With r²SCAN, we obtain for EuRu4P12 in Im-3 a centre of gravity of the occupied P 3p states with respect to the Fermi energy of -3.68 eV.

Calculations on HgSn4Se8 in R-3m with r2SCAN+rVV10 yield a centre of gravity of the occupied Se 4p states with respect to the Fermi energy of -3.24 eV.